First-principles data

Compound & Symmetry & Case & Functional & Remark & Result & experimental value \\
\hline
RuIrSn6 & P-1 & - & r2SCAN & - & density 9.26 g/cm³; energy above competing phases 46 meV/atom; cohesive energy 4.26 eV/atom; states at Fermi level 0.33 per eV per atom & - \\
Sn$_2$CoSc$_2$ & Ibam, orthorhombic & - & r2SCAN & - & sizes of spin moments (with spin-orbit coupling, Co) 1.16 μB & - \\
BaIn(BO3)F2 & P63/m & - & HSE06 & - & calculated band gap 5.54 eV & - \\
PtHfSr$_2$O$_6$ & C2/m, monoclinic & In on the Hf site, 1 out of 4 & r2SCAN & doubtful & substitution energy 7.55 eV & - \\
VSnCs$_2$Br$_6$ & Fm-3m, cubic & - & r²SCAN+U+rVV10 & - & energy above hull 37 meV/atom; density 4.46 g/cm³; formation energy with spin-orbit coupling -1.444 eV/atom & - \\
ScPtSr$_2$O$_6$ & C2/m, monoclinic & - & r2SCAN & - & plasma frequency 1.90 eV; rms Fermi velocity 2.22 ×10⁵ m/s; resistivity times mean free path 31.7 ×10⁻¹⁶ Ω m²; lowest plasma frequency 1.89 eV; highest plasma frequency 1.92 eV; resistivity times mean free path along best axis 31.2 ×10⁻¹⁶ Ω m² & - \\
V3ZrS5Te3 & P3m1 & on the lattice of Hf3ZrS5Te3 & BEEF-vdW & - & density of states within about 0.4 eV of the Fermi level 0.765 states/eV per atom; spin polarisation near the Fermi level 72.33 %; largest spin moment on one atom 1.509 μB & - \\
Sc2CuGa8 & P4/mmm & (113) surface & r2SCAN & - & work function 4.32 eV & - \\
C$_{10}$H$_{12}$O$_4$S & P2$_1$, monoclinic & - & r²SCAN+rVV10 & - & energy above hull 203 meV/atom; cohesive energy 4.75 eV/atom; density 1.50 g/cm³ & - \\
As2Se2S & R-3m & - & r²SCAN+rVV10 and r²SCAN & - & electron Frohlich coupling 0.387; electron polaron binding 9.2 meV; electron polaron mass 0.16 m_e; mean longitudinal polar phonon 24 meV & - \\
GeRuS & Pmn2$_1$, orthorhombic & at a temperature of 600 K & r2SCAN & - & median free path (heat carriers) 31 nm; median speed (heat carriers) 3.2 km/s; median lifetime (heat carriers) 8.9 ps & - \\
Mn$_3$Ge & P6$_3$/mmc, hexagonal & - & PBEsol & - & magnetic moment 1.10 μB per atom & Mn3Ge (D0_22, I4/mmm): saturation moment per atom = 0.23 μB (298 K, composition Mn3.4Ge) \\
Ca2SiS4 & Pnma & P on Si's site, in the growth that favours it most & r²SCAN with HSE06 band edges & - & formation energy with Fermi level at valence band top (charge +1) -1.21 eV; formation energy with Fermi level at valence band top (charge 0) 1.72 eV; formation energy with Fermi level at valence band top (charge -1) 4.01 eV; formation energy with Fermi level at valence band top (charge -2) 8.15 eV; formation energy with Fermi level at valence band top (charge -3) 12.33 eV & - \\
YOI/PbBi$_2$Te$_4$ heterobilayer & - & - & r²SCAN+rVV10 & - & binding energy 11.56 meV/Å²; spacing 3.795 Å; interface dipole -0.10 eV & - \\
CrTi2VO5N & P1 & - & r2SCAN & - & shear modulus 101 GPa; Young's modulus 264 GPa & - \\
HfAgYS$_4$ & Imma, orthorhombic & - & r2SCAN & - & highest phonon frequency 349 cm-1; mean phonon frequency 188 cm-1; Debye temperature of the mean phonon frequency 361 K; widest phonon gap 0 cm-1; zero point energy 35.0 meV/atom; isochoric specific heat at 298 K 0.319 J/(g K) & - \\